Zn2CdS3 in Cmc21, (110) surface, 11.7 Å film by PBEsol -> surface ionization energy 6.04 eV
barium sulphide in Pm-3m, cubic, (211)-oriented surface, top layer a half layer of BaS, then BaS, from the bulk band edges by HSE06 -> surface ionization energy 4.44 eV; vs lab value: BaS (cubic, Fm-3m): surface ionisation energy = 4.9 eV (298 K, photoelectric threshold)
AsS2Sb2 in C2/m, monoclinic, (100)-oriented surface, top layer Sb, then S and AsS, from the bulk band edges by r2SCAN+rVV10 -> surface ionization energy 4.13 eV
Ag2GeMgSe4 in I-4, tetragonal, (100)-oriented surface, 14.8 Å slab by r2SCAN -> surface ionization energy 6.20 eV
KSbZn in P63/mmc, hexagonal, (11-24)-oriented surface, top layer KSbZn, then KSbZn, from the bulk band edges by r2SCAN+rVV10 -> surface ionization energy 3.82 eV
rubidium metavanadate in Pbcm, orthorhombic, (100)-oriented surface, top layer Rb, then O, from the bulk band edges by r2SCAN -> surface ionization energy 5.37 eV
Cu2O3Sr in Cmmm, orthorhombic, (001)-oriented surface, top layer a half layer of Sr, then Cu2O3, from the bulk band edges by HSE06 -> surface ionization energy 2.68 eV
B2BiLuO6 in R-3, rhombohedral, (10-14)-oriented surface by r2SCAN -> surface ionization energy 6.22 eV